Q: What does DFT (r2SCAN) give for Y2CoNi3As4 in P-4m2?
A: The number of electrons in occupied 4d states per Y atom is 2.2, the yttrium 4d band centre (filled states only, Fermi level at zero) is -3.26 eV, the number of electrons in occupied 3d states per Co atom is 7.8, the cobalt 3d band centre (filled states only, Fermi level at zero) is -2.27 eV, the number of electrons in occupied 3d states per Ni atom is 8.9 and the nickel 3d band centre (filled states only, Fermi level at zero) is -2.48 eV.

Task: estimate the DFT (r2SCAN) result for Fe12Ge3As2 in R32.
Answer: number of electrons in occupied 3d states per Fe atom 6.7, iron 3d band centre (filled states only, Fermi level at zero) -2.98 eV, number of electrons in occupied 4s states per Ge atom 1.5, germanium 4s band centre (filled states only, Fermi level at zero) -9.89 eV, number of electrons in occupied 4p states per Ge atom 3.4 and germanium 4p band centre (filled states only, Fermi level at zero) -4.41 eV

Task: estimate the DFT (r2SCAN) result for HoAg2In in Fm-3m.
Answer: number of electrons in occupied 5p states per In atom 2.7 and indium 5p band centre (filled states only, Fermi level at zero) -2.53 eV

Task: estimate the r²SCAN+rVV10 result for BiInTeS2 in P21/m.
Answer: number of electrons in occupied 6s states per Bi atom 2.0, occupied Bi 6s band centre relative to the VBM -10.20 eV, number of electrons in occupied 6p states per Bi atom 2.3, number of electrons in occupied 5s states per In atom 1.0, occupied In 5s band centre relative to the VBM -5.99 eV and number of electrons in occupied 5p states per In atom 1.6

Task: estimate the DFT (r2SCAN) result for Li4UPu3Se8 in R-3m.
Answer: number of electrons in occupied 6d states per U atom 2.1, number of electrons in occupied 5f states per U atom 3.1, number of electrons in occupied 6d states per Pu atom 2.0, number of electrons in occupied 5f states per Pu atom 5.3 and number of electrons in occupied 4p states per Se atom 4.7

Q: What does r²SCAN+rVV10 give for C7H5BrN2S in P-1?
A: The number of electrons in occupied 2p states per C atom is 2.7, the occupied C 2p band centre relative to the VBM is -4.79 eV, the number of electrons in occupied 1s states per H atom is 0.7, the occupied H 1s band centre relative to the VBM is -6.55 eV, the number of electrons in occupied 2p states per N atom is 3.4 and the occupied N 2p band centre relative to the VBM is -4.59 eV.

Q: What does DFT (r2SCAN) give for CaGa2GeO6 in C2/c?
A: The number of electrons in occupied 4p states per Ge atom is 1.0, the occupied Ge 4p band centre relative to the VBM is -3.98 eV, the number of electrons in occupied 2p states per O atom is 5.0 and the occupied O 2p band centre relative to the VBM is -2.20 eV.

Task: estimate the r²SCAN+rVV10 result for C6H16O4SSn in P-1.
Answer: number of electrons in occupied 5s states per Sn atom 1.0, occupied Sn 5s band centre relative to the VBM -5.87 eV, number of electrons in occupied 5p states per Sn atom 1.3, occupied Sn 5p band centre relative to the VBM -4.23 eV, number of electrons in occupied 1s states per H atom 0.7 and occupied H 1s band centre relative to the VBM -4.97 eV